triclinic Br2NbSe2 (P-1) was studied in r2SCAN + spin-orbit coupling (remark: The undoped crystal's own electrons and holes change the coefficient by 10 μV/K or more up to 10¹⁸ per cm³ at 900 K, and the second set's often at heavier doping and lower temperature too. Those values hang on the gap, and on giving electrons and holes the same relaxation time. r2SCAN usually makes a gap too narrow. HSE06 gives these bands a gap of 1.84 eV), where its intrinsic σ/τ along the most conductive axis at 600 K equals 0.00020 ×10¹⁸ per Ω m s, its intrinsic σ/τ along the most conductive axis at 900 K equals 0.014 ×10¹⁸ per Ω m s, its undoped electrical conductivity over relaxation time along the second principal axis at 600 K equals 0.00012 ×10¹⁸ per Ω m s, its undoped electrical conductivity over relaxation time along the second principal axis at 900 K equals 0.0080 ×10¹⁸ per Ω m s, its relaxation-time-normalized conductivity at 600 K (undoped, third-highest principal value) equals 6e-05 ×10¹⁸ per Ω m s and its relaxation-time-normalized conductivity at 900 K (undoped, third-highest principal value) equals 0.0041 ×10¹⁸ per Ω m s.
Within r2SCAN + spin-orbit coupling, ZrOTe (P4/nmm) (remark: The undoped crystal's own electrons and holes change the coefficient by 10 μV/K or more up to 10¹⁸ per cm³ at 600 K and up to 10¹⁹ at 900 K, and the second set's often at heavier doping and lower temperature too. Those values hang on the gap, and on giving electrons and holes the same relaxation time. r2SCAN usually makes a gap too narrow. HSE06 gives these bands a gap of 1.04 eV) is found to have an intrinsic a-axis conductivity per unit relaxation time (σa/τ) at T = 600 K of 0.030 ×10¹⁸ per Ω m s, an intrinsic a-axis conductivity per unit relaxation time (σa/τ) at T = 900 K of 0.47 ×10¹⁸ per Ω m s, a ratio of c-axis electrical conductivity to relaxation time at 600 K without doping of 0.0092 ×10¹⁸ per Ω m s and a ratio of c-axis electrical conductivity to relaxation time at 900 K without doping of 0.13 ×10¹⁸ per Ω m s.